[MVS] tetragonal Co3Ni2 (I4/mmm): net spin moment = 1.4 Bohr magnetons per atom; vs experiment: Co0.6Ni0.4 (alloy, Fm-3m): saturation moment per atom 1.33 μB
[Boltzmann equation in r2SCAN+rVV10] orthorhombic Be2GaLiSe4 (Pmn2_1): off-diagonal fraction κOD/κL at 300 K (BTE, r2SCAN) = 0.65 %, κL anisotropy (max/min) at 300 K from the r²SCAN phonon BTE = 1.15, lowest directional κL at 300 K (r2SCAN, phonon BTE) = 13.73 W m-1 K-1, average phonon broadening relative to mode frequency at 300 K from the BTE with the r2SCAN functional = 0.73 %, direction-averaged lattice thermal conductivity κL at 300 K from dispersion-corrected r2SCAN = 14.7 W m-1 K-1
[DFT-PBEsol] cubic strontium hexafluorogermanate (Fm-3m): isotropic Poisson ratio (VRH) = 0.336
[DFT-r2SCAN] hexagonal FeHfPd6 (P6_3/mmc), palladium-site cobalt (site 2 of 2), substituted fraction x = 1/24: electronic DOS in a window of about ±0.4 eV centered on the Fermi energy = 0.458 states/eV per atom, electron spin polarization in an energy window around EF = -31.74 %, cell spin magnetic moment = 18.77 Bohr magnetons, largest local spin magnetic moment μ_spin = 3.666 Bohr magnetons
[DFT-r2SCAN] triclinic NiPt2Sn8 (P-1): ħω_p = 4.30 eV, root-mean-square Fermi velocity = 6.79 ×10⁵ m/s, resistivity–mean free path product (ρλ) = 19.4 ×10⁻¹⁶ Ω m², smallest intraband plasma frequency = 3.44 eV, max. plasma freq. = 5.21 eV, resistivity × MFP along the best axis = 13.8 ×10⁻¹⁶ Ω m²
[DFT-r2SCAN] monoclinic Ni3PtSi4 (P2_1/m), at a temperature of 300 K: median mean free path (MFP) of heat-conducting phonons = 53 nm, median heat-carrier speed = 3.0 km/s, median lifetime of heat-carrying phonons = 16 ps
[r2SCAN+rVV10] C12H24CuN10O8 (P-1): depth of the other spin channel's band edge below the valence band maximum = 0.15 eV, opposite-spin CBM relative to the overall CBM = 0.79 eV
[r2SCAN+U] sarcopside-type Co3(PO4)2 (P21/c): net spin moment = 0.2 Bohr magnetons per atom
[r2SCAN+rVV10] tetragonal Cl2I2Rb2Sn (I4/mmm): normalized first moment of the occupied I 5p projected density of states about the VBM = -2.32 eV, Cl 3p PDOS per atom integrated over occupied states = 5.5, normalized first moment of the occupied Cl 3p projected density of states about the VBM = -4.18 eV
[r2SCAN+U] monoclinic F2MnNiO2 (P2/c) (remark: without LO-TO splitting): highest phonon wavenumber at q = 0 (without LO–TO splitting) = 719 cm⁻¹
[TASK] (110)-oriented tetragonal Au5Cs4K surface (P4/mmm), 11.7 Å thick film: theoretical electronic band gap = 2.5 eV
[DFT-r2SCAN] rhombohedral GeNa3O8Rh3 (R-3m): in-plane electron effective mass m*ab = 0.72 m_0, effective electron mass in the c direction = 1.9 m_0
[r2SCAN+U+rVV10] trigonal F6MgNi2 (P-31m): bulk modulus B0 = 113 GPa
[DFT-PBEsol] tetragonal Ag3Co3CuRh (P-4m2): electronic DOS in a window of about ±0.2 eV centered on the Fermi energy = 1.109 states/eV per atom, electron spin polarization in an energy window around EF = -68.56 %, largest local spin magnetic moment μ_spin = 1.782 Bohr magnetons
[r2SCAN+rVV10] hexagonal NbN (10-12)/HgCdTe2 (001) [zincblende (100)] junction, coincidence cell 2 (remark: this method failed a lab check: work of separation): work of separation (WoS) = 2.12 J m-2
[HSE06 with spin–orbit coupling] T-yttrium niobate, electrons in the conduction band: Seebeck coefficient at 300 K and a carrier concentration of 1e+18 cm⁻³ = -730 uV/K, Seebeck coefficient at 300 K and a carrier concentration of 1e+19 cm⁻³ = -532 uV/K, Seebeck coefficient at 300 K and a carrier concentration of 1e+20 cm⁻³ = -333 uV/K, Seebeck coefficient at 300 K and a carrier concentration of 1e+21 cm⁻³ = -138 uV/K
[r2SCAN+U] orthorhombic Ba4Mn3O10 (Cmce): bulk modulus B0 = 111 GPa
[r2SCAN+rVV10] monoclinic lead fluoride sulfate (C2/c): r2SCAN+rVV10 work of adhesion Wad with Ag(001) = 0.46 J m-2, Ag(001) interface energy σ_int from r2SCAN+rVV10 = 1.27 J m-2, adhesion-to-cohesion ratio for contact with silver (001) at the r²SCAN-rVV10 level = 0.18
[r2SCAN+rVV10] rhombohedral Cl8CsGa2Tl (R-3): dNN(Ga–Cl) = 2.18 Å, dNN(Tl–Cl) = 3.21 Å, dNN(Cs–Cl) = 3.54 Å
[r2SCAN+rVV10] W (110)/Ta2C (0001) (anti-CdI2 structure) interface: interfacial cleavage energy = 5.92 J m-2, adhesion energy Wad (capped at twice the metal's surface energy) = 5.92 J m-2, Young's contact angle = 59 deg, separation between the metal and substrate slabs = 2.41 Å
[r2SCAN with HSE06 band edges] In2MoO6 (P42/mnm), interstitial O (remark: further charges may be stable): (2-/0) thermodynamic transition level above the valence band edge = 2.06 eV, (2-/0) thermodynamic transition level below the conduction band edge = 0.25 eV
[DFT-r2SCAN] rhombohedral Fe2Mn3Ni2 (R3m): crystal density = 9.100 g/cc, average nearest-neighbor distance = 2.395 Å, length of lattice vector a = 2.431 Å, unit-cell parameter c = 42.14 Å, ⟨d⟩ from the Ni site to its 12 NNs = 2.454 Å
[PET-MAD-S 1.6 (machine-learned potential)] triclinic F5InSr (P-1): bulk modulus B0 = 51 GPa
[DFT-HSE06] weberite-type calcium pyroantimonate: low-frequency dielectric constant = 17
[DFT-r2SCAN] Ta8Nb5 (P-1): Ta 5d PDOS per atom integrated over occupied states = 3.9, occupied Ta 5d band center relative to the Fermi level = -1.71 eV, Nb 4d PDOS per atom integrated over occupied states = 4.4, occupied Nb 4d band center relative to the Fermi level = -1.68 eV
[DFT-r2SCAN] orthorhombic CaMgRh (Imma): heat of formation = -0.4 eV/atom
[r2SCAN+rVV10] Sr3O(OH)4 (P-3m1): effective hole mass parallel to the ab plane = 3.8 m_0
[Boltzmann equation in r2SCAN] rhombohedral MgMnO6Ti2 (R3) (remark: without scattering by spins): κL anisotropy (max/min) at 300 K from the r²SCAN phonon BTE = 1.14, lowest directional κL at 300 K (r2SCAN, phonon BTE) = 7.53 W m-1 K-1, mean κ_lat at T = 300 K obtained by solving the phonon Boltzmann equation with r2SCAN force constants = 8.25 W m-1 K-1, direction-averaged κL (r2SCAN, 300 K, 50 nm grains) = 4.3 W m-1 K-1
[SOGGA] tetragonal B5N4P (I-4m2): atomic volume = 7 Å³/atom
[PET-OMat-S (machine-learned potential)] MnPd2Sb (Fm-3m), on the lattice of MnNi2Sb: lowest zone-center optical phonon frequency (negative if imaginary) = 170.4 cm⁻¹
[r2SCAN with spin–orbit coupling] monoclinic C13H18N2O (P2_1): SOC-induced valence-band spin splitting = 0.00 meV, conduction-band spin splitting = 0.00 meV
[DFT-r2SCAN] monoclinic F5LiPb (C2/c): crystal density = 4.81 g/cc, energy relative to the most stable decomposition products = 35 meV atom⁻¹, E_coh per atom = 3.65 eV/atom